{"formula": "Sr3BiTe4", "sg": "I4/mmm", "xc": "r2SCAN+rVV10", "avg. Bader charge (Sr) [e]": 1.48, "avg. Bader charge (Bi) [e]": 0.50, "avg. Bader charge (Te) [e]": -1.24}
{"formula": "CuAu2Te4", "sg": "C2/m", "xc": "r²SCAN", "N_3d(E_F) of Cu in states/(eV·Cu atom)": 0.15, "N_5d(E_F) of Au in states/(eV·Au atom)": 0.19, "N_5s(E_F) of Te in states/(eV·Te atom)": 0.021, "N_5p(E_F) of Te in states/(eV·Te atom)": 0.59}
{"formula": "La3PtN", "sg": "Pnma", "xc": "r²SCAN", "ρ × λ (worst axis) [×10⁻¹⁶ Ω m²]": 29.8}
{"formula": "CsKPbCl4", "sg": "I4mm", "xc": "r2SCAN+rVV10", "computed SOC-corrected minimum direct gap [eV]": 2.14}
{"formula": "Ta2O5-SiO2-SrO glass (molar ratio 36.1:34:29.9)", "xc": "r2SCAN with HSE06's shift", "remark": "a learned potential made the glass", "computed Tauc gap [eV]": 4.993, "refractive index at 633 nm": 1.881}
{"formula": "ScCuAuAl", "sg": "F-43m", "xc": "r²SCAN", "second-order elastic constant C11 [GPa]": 151, "second-order elastic constant C12 [GPa]": 112, "second-order elastic constant C44 [GPa]": 50.1}
{"formula": "CdAsP", "sg": "C2", "case": "at 1.5 GPa", "xc": "PET-OMAD-S (machine-learned potential)", "volume per atom [Å^3/atom]": 19.9}
{"formula": "M-type hexaferrite SrFe12O19", "xc": "r²SCAN", "μ_0M (r2SCAN) [T]": 0.67, "μ0H_a (r2SCAN, self-consistent) [T]": 1.5, "(BH)max upper limit (r2SCAN, self-consistent) [kJ/m³]": 90, "self-consistent r2SCAN magnetic hardness parameter": 1.04}
{"formula": "Cu2SiTe3", "sg": "Imm2", "case": "(1 0 1) facet, terminated by 2 Cu over Si and, on the other side, terminated by 3 Te over Si", "xc": "r2SCAN+rVV10", "average surface energy [J/m2]": 0.51, "average tensile surface stress (τ_11 + τ_22)/2 [N/m]": 0.2}
{"formula": "ScSI", "sg": "Pmmn", "xc": "r2SCAN+rVV10", "computed smallest direct band-gap energy E_g,dir [eV]": 2.04}
{"formula": "CuAu6In2", "sg": "P42/mnm", "xc": "r²SCAN", "real part of the relative permittivity at 633 nm": -18, "ε_2 at 633 nm": 13}
{"formula": "barium iron tantalate", "sg": "Fm-3m", "case": "(1 1 0) facet, terminated by half a plane of O over Ba2FeTaO2", "xc": "r2SCAN+U", "filled surface-state level above E_v [eV]": 0.43, "mean in-plane tensile surface stress [N/m]": 0.4}
{"formula": "CdZn3Se2Te2", "sg": "Pm", "case": "-3.6% biaxial strain in the (010) plane, other dimensions held", "xc": "PET-MAD-S 1.6 (machine-learned potential)", "lowest ω_opt(Γ) (< 0 if imaginary) [cm^-1]": 35.96}
{"formula": "Ti3Fe2Sn3", "sg": "P-62m", "xc": "r²SCAN", "5p-projected electron count per Sn site in the occupied bands": 2.9, "tin 5p band centre (filled states only, Fermi level at zero) [eV]": -3.54}
{"formula": "LaAgAl2", "sg": "R-3m", "xc": "r²SCAN", "5d-projected electron count per La site in the occupied bands": 2.4, "lanthanum 5d band centre (filled states only, Fermi level at zero) [eV]": -1.96, "4f-projected electron count per La site in the occupied bands": 0.1, "lanthanum 4f band centre (filled states only, Fermi level at zero) [eV]": -1.44, "4d-projected electron count per Ag site in the occupied bands": 9.7, "silver 4d band centre (filled states only, Fermi level at zero) [eV]": -5.48}
{"formula": "La2ZrRh4As3", "sg": "P-4m2", "xc": "r²SCAN", "real part of the relative permittivity at 633 nm": 7.6, "ε_2 at 633 nm": 18}
{"formula": "CdC10N2H8I2", "sg": "Cmmm", "xc": "r2SCAN with spin–orbit coupling", "thermopower S (undoped, b direction, 900 K) [μV K⁻¹]": -126, "undoped c-axis Seebeck coefficient at 900 K [μV K⁻¹]": 806}
{"formula": "Sc3Mn2PdGe3", "sg": "Amm2", "case": "(010) surface, 16.9 Å film", "xc": "HSE06", "remark": "not the ground state", "computed band-gap energy [eV]": 0.00}
{"formula": "ZrCr6Ge6", "sg": "P6/mmm", "case": "(10-11) facet, 3.8 Å film", "xc": "HSE06", "mean density of states in a window of roughly ±0.2 eV centred on E_F [states/eV per atom]": 0.284}
{"formula": "LiAg2Al", "sg": "Fm-3m", "xc": "r²SCAN", "remark": "metallic, and in good metals electrons carry most of the heat", "electron thermal conductivity k_e at 300 K (WF law) [W/m·K]": 150, "Pugh's ductility index (B/G)": 2.24, "longitudinal sound velocity [km s⁻¹]": 4.43, "transverse sound velocity [km s⁻¹]": 2.35, "average speed of sound [km s⁻¹]": 2.62, "T_D [K]": 313, "theoretical minimum κ_L [W/m·K]": 0.82}
{"formula": "LiScCoSb", "sg": "F-43m", "xc": "r²SCAN", "computed smallest direct band-gap energy E_g,dir [eV]": 1.38, "computed E_gap with SO coupling [eV]": 1.11}
{"formula": "Al5P3AsSb", "sg": "R3m", "case": "on the lattice of Ga5P3AsSb", "xc": "MACE-MPA-0 (machine-learned potential)", "lowest ω_opt(Γ) (< 0 if imaginary) [cm^-1]": 50.83}
{"formula": "Zr2Be2Zn", "sg": "Cmmm", "xc": "r²SCAN", "4d-projected electron count per Zr site in the occupied bands": 3.1, "zirconium 4d band centre (filled states only, Fermi level at zero) [eV]": -1.47, "3d-projected electron count per Zn site in the occupied bands": 9.9, "zinc 3d band centre (filled states only, Fermi level at zero) [eV]": -6.92}
{"formula": "RbGaUCl6", "sg": "P-31c", "xc": "r2SCAN+U", "magnetic moment [μB per atom]": 0.22}
{"formula": "HgSc2Se4", "sg": "P-42m", "xc": "PBEsol", "elastic Debye temperature θ_D [K]": 139.8}
{"formula": "Ca2Si5N8", "sg": "Cc", "case": "neutral Si vacancy, site 4a at 0.36 0.21 0.87, Si-rich", "xc": "r²SCAN", "total magnetic moment change ΔM [μB]": 0.0}
{"formula": "TaNbC2", "sg": "R-3m", "case": "neutral vacancy on the C sublattice (VC), C-rich", "xc": "r²SCAN", "energy of formation [eV]": 0.35}
{"formula": "FeUO4", "sg": "Pca21", "xc": "r2SCAN+U", "energy above the hull (EAH) [meV atom⁻¹]": 114, "theoretical density [g/cm³]": 7.76}
{"formula": "amorphous C61Si39 at 2.719 g/cm³", "xc": "r2SCAN+rVV10", "remark": "a learned potential made the glass; this method failed its lab check; its conductivities tend to be low", "diffuson thermal conductivity (Allen-Feldman) at 300 K [W/m·K]": 1.27, "coefficient of thermal diffusivity at 300 K [mm²/s]": 0.613}
{"formula": "Ho2Cu(SO4)2(TeO3)2", "sg": "P-1", "case": "(0 1 1) facet, terminated by half a plane of O over half a plane of S2O2, O, half a plane of O and Ho", "xc": "r²SCAN", "γ_surf [J/m2]": 0.48}
{"formula": "elpasolite cesium sodium yttrium chloride", "case": "(1 1 1) facet", "xc": "band alignment in G0W0 (on r2SCAN's bands)", "remark": "about 1.4 eV more on a face of like energy", "E_vac − E_VBM (G0W0, lowest-energy surface) [eV]": 8.26, "G0W0 electron affinity of the most stable surface [eV]": -0.19}
{"formula": "Rb2ZnH4", "sg": "Pnma", "case": "Al on Zn's site, in equilibrium with the phases into which the crystal would decompose", "xc": "r2SCAN with HSE06 band edges", "formation energy at the VBM for charge state +1 [eV]": -2.78, "formation energy at the VBM for charge state 0 [eV]": 1.22, "formation energy at the VBM for charge state -1 [eV]": 5.63}